Calculated properties

r2SCAN gives Rb4FeCrO8 (space group Cm) a quadrupole splitting of ⁵⁷Fe of 0.10 mm/s.